First-principles data

Q: What does GGA-PBEsol give for orthorhombic HfMn₂TeO₈ (Cmmm, No. 65) (ferromagnetically ordered)?
A: The formation energy per atom is -1.88 eV/atom.

Q: What does PET-MAD-S 1.6 (machine-learned potential) give for CdZn4Se3Te2 (R3m)?
A: The formation energy per atom is -0.70 eV/atom.

Q: What does r²SCAN give for orthorhombic Zn₈PtIr₂ (Cmmm, No. 65)?
A: The formation energy per atom is -0.27 eV/atom.

Task: estimate the r²SCAN result for orthorhombic Co₂ZrHf (Cmcm, No. 63).
Answer: formation energy per atom -0.36 eV/atom

Task: estimate the r²SCAN+D4 result for rhombohedral Ga₇N₂P₅ (R3m, No. 160).
Answer: formation energy per atom -0.37 eV/atom

Task: estimate the r²SCAN result for NaSb3O4Cl2 (Amm2).
Answer: formation energy per atom -1.49 eV/atom

Q: What does r²SCAN give for tetragonal Ir₂NbTaLa (I4̄m2, No. 119)?
A: The formation energy per atom is -0.66 eV/atom.

Task: estimate the r²SCAN result for Hf3PtCu2Zn3 (P-62m).
Answer: formation energy per atom -0.42 eV/atom

Task: estimate the r²SCAN result for tetragonal InPt₂AcLi (I4̄m2, No. 119).
Answer: formation energy per atom -0.97 eV/atom

Q: What does SevenNet-l3i5+D3(BJ) (machine-learned potential) give for tetragonal Rb₃CsTe₂ (P4̄m2, No. 115)?
A: The formation energy per atom is -1.02 eV/atom.

Q: What does r²SCAN give for tetragonal Al₄GaP₂As₃ (I4̄m2, No. 119)?
A: The formation energy per atom is -0.63 eV/atom.

Q: What does r²SCAN+rVV10 give for rhombohedral Zr₂AlSe₆ (R3̄m, No. 166)?
A: The formation energy per atom is -1.29 eV/atom.

Task: estimate the r²SCAN+rVV10 result for monoclinic Bi₂K (C2/m, No. 12).
Answer: formation energy per atom -0.32 eV/atom

Task: estimate the r²SCAN result for orthorhombic Nb₁₄ZrHf (Cmmm, No. 65).
Answer: formation energy per atom 0.04 eV/atom

Task: estimate the r²SCAN+rVV10 result for orthorhombic KRb₂Cl₃ (Immm, No. 71).
Answer: formation energy per atom -2.28 eV/atom

Q: What does r²SCAN+rVV10 give for Zr4AgCu (Cmmm)?
A: The formation energy per atom is -0.10 eV/atom.

Q: What does r²SCAN+rVV10 give for monoclinic YRbCs₂Br₆ (P2₁/c, No. 14)?
A: The formation energy per atom is -2.12 eV/atom.

Q: What does r²SCAN give for tetragonal FeRh₂Nb (P4/mmm, No. 123)?
A: The formation energy per atom is -0.28 eV/atom.

Task: estimate the r²SCAN result for orthorhombic FeMn₃ (Cmmm, No. 65).
Answer: formation energy per atom 0.09 eV/atom

Q: What does PET-OMat-S (machine-learned potential) give for monoclinic SnCd₂GeP₂Sb₂ (C2, No. 5)?
A: The formation energy per atom is -0.01 eV/atom.

Task: estimate the RPA@r²SCAN result for AgAuSn (F-43m).
Answer: formation energy per atom -0.01 eV/atom

Q: What does r²SCAN give for cubic Fe₄HfY (F4̄3m, No. 216)?
A: The formation energy per atom is -0.08 eV/atom.

Q: What does r²SCAN give for tetragonal CuIr₂Ni (P4mm, No. 99)?
A: The formation energy per atom is 0.06 eV/atom.

Task: estimate the r²SCAN+rVV10 result for orthorhombic Pu₂NaTe₃ (Immm, No. 71).
Answer: formation energy per atom -1.41 eV/atom

Task: estimate the PET-OMat-S+D3(BJ) (machine-learned potential) result for monoclinic Ga₄Ge₄Te₃S (Pm, No. 6).
Answer: formation energy per atom -0.26 eV/atom

Task: estimate the r²SCAN result for ZrTaCr4 (F-43m).
Answer: formation energy per atom 0.12 eV/atom

Q: What does r²SCAN give for hexagonal DyO₃H₃ (P6₃/m, No. 176)?
A: The formation energy per atom is -2.13 eV/atom.

Q: What does DFT-LDA give for rhombohedral NiMnSTe (R3m, No. 160) (remark: doubtful: it includes the strain energy of another functional's geometry)?
A: The formation energy per atom is -0.23 eV/atom.

Task: estimate the r²SCAN result for orthorhombic Pt₃Mo (Pmmm, No. 47).
Answer: formation energy per atom -0.28 eV/atom

Task: estimate the r²SCAN+rVV10 result for tetragonal In₂CuAgTe₄ (I4̄2m, No. 121).
Answer: formation energy per atom -0.32 eV/atom

Task: estimate the r²SCAN result for a random alloy of RuSi0.733Zr0.267 (Pm-3m).
Answer: formation energy per atom -0.67 eV/atom

Task: estimate the WC result for cubic GaAlV₆ (Pm3̄, No. 200) (remark: doubtful: it includes the strain energy of another functional's geometry).
Answer: formation energy per atom -0.16 eV/atom